DFT results

Compound, Space group, Functional, Remark, Result
Na2NiCuAs2, P-6m2, r2SCAN+rVV10, -, cell volume V (6 atoms) 117.1 Å³
NaGaTe₂, "P-3m1, #164", BEEF-vdW, -, cell volume V (Z = 1) 114.8 Å³; volume per atom 28.71 Å³
C₄H₁₀Cl₂NOP, "P2₁/c, #14", r2SCAN+rVV10, -, cell volume V (76 atoms) 820.0 Å³; volume per atom 10.79 Å³
NiCuP₆, "Pn-3, #201", r²SCAN, -, cell volume V (32 atoms) 497.6 Å³
Hf₄Zr, "I4/m, #87", GGA-PBEsol, -, cell volume V 217.1 Å³; number of formula units Z 2
Y₃PbS₄, "Pm-3m, #221", LDA, -, cell volume V (Z = 1) 168.8 Å³
monoclinic zirconium(IV) oxide, -, PET-OMAD-S+D3(BJ) (machine-learned potential), -, cell volume V 135.6 Å³; number of atoms in the cell 12
Cd₂Al₂Te₅, "P-3m1, #164", r2SCAN+D3(BJ), -, cell volume V 276.3 Å³; number of formula units Z 1; volume per atom 30.70 Å³
EuMn₂As₂, "P-3m1, #164", HSE, not the ground state; doubtful, cell volume V (5 atoms) 121.0 Å³; volume per atom 24.20 Å³
NbAs, Fm-3m, r²SCAN, -, cell volume V 145.4 Å³; number of formula units Z 4; volume per atom 18.18 Å³
CsCu3S2, P-3m1, GGA-PBE, -, cell volume V (Z = 1) 171.7 Å³
BaPd₂Ga, "P6₃/mmc, #194", GGA-PBEsol, -, cell volume V 183.0 Å³; number of formula units Z 2
Cs2SrCuBr6, P4/mmm, r2SCAN+rVV10, -, cell volume V 349.4 Å³; number of atoms in the cell 10
Li₂TaNbO₆, "C2/m, #12", SevenNet-0 (machine-learned potential), -, cell volume V 498.4 Å³; number of formula units Z 4
Pb₃NiTe₄, "R3m, #160", LDA, -, "cell volume V (hexagonal axes, 24 atoms) 697.9 Å³"
Sc₂In₂Al₃N₇, "Cm, #8", GGA-PBEsol, -, cell volume V (28 atoms) 293.3 Å³; volume per atom 10.48 Å³
Li₂Y₂Ge₃, "Cmcm, #63", r²SCAN, -, cell volume V 535.1 Å³; number of atoms in the cell 28
InGaS2, P-3m1, PET-OMat-S+D3(BJ) (machine-learned potential), -, cell volume V 191.1 Å³; number of formula units Z 2
LuRh4B4-type TmRh₄B₄, -, r²SCAN, -, cell volume V (108 atoms) 1238 Å³
AlCrRh₄Ga₂, "P4/mmm, #123", HSE, -, cell volume V (Z = 1) 107.9 Å³
MgZnCl4, C2/m, PBE+D3(BJ), -, cell volume V 259.6 Å³; number of formula units Z 2
ScMn₅Fe₂O₁₂, "C2/m, #12", PBE+U, -, cell volume V 420.8 Å³; number of formula units Z 2
BaCaNb2O6, P4mm, GGA-PBEsol, -, cell volume V (10 atoms) 134.0 Å³
SmSc2O4Cl, P4/mmm, r²SCAN, -, cell volume V (Z = 1) 123.1 Å³